First-principles data

r2SCAN+U gives Sr2CrTaO6 [#225] a principal EFG component Vzz at the O site of 2.95 ×10²¹ V/m², an oxygen electric field gradient (EFG) asymmetry parameter of 0.03, an O NQCC (absolute value) of 1.82 MHz and a highest nuclear quadrupole resonance frequency of oxygen of 0.547 MHz.
r2SCAN+rVV10 predicts that glassy Ge20S48Sb5Te27 (remark: a learned potential made the glass; this method failed its lab check; its conductivities tend to be low) has a vibrational thermal conductivity at 600 K in the Allen–Feldman model of 0.144 W m⁻¹ K⁻¹.
HSE06 gives UMoO5 [#54] a calculated band gap Eg of 2.03 eV.
r²SCAN predicts that CuScW2O8 [#2] has an average phonon frequency of the Cu atoms of 138 cm⁻¹, an average phonon frequency of the Sc atoms of 237 cm⁻¹, an average phonon frequency of the W atoms of 194 cm⁻¹ and an average phonon frequency of the O atoms of 465 cm⁻¹.
r2SCAN+U gives Mn2TiSnO6 [#146] an average Bader charge of Mn of 1.53 e, an average Bader charge of Ti of 2.40 e, an average Bader charge of Sn of 2.56 e and an average Bader charge of O of -1.34 e.
r2SCAN+rVV10 gives Zr3Te4 [#176] an elastic stiffness C11 of 79.4 GPa, an elastic stiffness C12 of 32.3 GPa, an elastic stiffness C13 of 34.2 GPa, an elastic stiffness C33 of 93.2 GPa and an elastic stiffness C44 of 43.7 GPa.
r²SCAN gives ZrPdAgZn [F-43m] a ħω_p of 4.58 eV, a root-mean-square Fermi velocity of 4.44 ×10⁵ m/s and a ρ0λ product of 11.2 ×10⁻¹⁶ Ω m².
r²SCAN predicts that W5SiB2 [I4/mcm] has a per-atom electron population of the occupied W(5d) states of 5.0, an EF-referenced center of mass of the occupied W 5d partial DOS of -3.86 eV, a per-atom electron population of the occupied Si(3p) states of 2.9, an EF-referenced center of mass of the occupied Si 3p partial DOS of -5.22 eV, a per-atom electron population of the occupied B(2p) states of 2.6 and an EF-referenced center of mass of the occupied B 2p partial DOS of -5.14 eV.